Simulation summary

[DFT (PBE)] IrCo3 (space group Pmm2): cell volume (Z = 1) = 47.68 Å³
[DFT (r2SCAN)] Ni10CaSr (space group Pmmm): unit cell volume = 165.2 Å³, number of formula units Z = 1
[DFT (r2SCAN)] TiCoCu (space group I4mm): unit cell volume (6 atoms) = 76.32 Å³, volume per atom = 12.72 Å³
[r2SCAN+rVV10] MoTl2I6 (space group R-3): volume of the conventional unit cell (hexagonal axes) = 1015 Å³, number of formula units Z = 3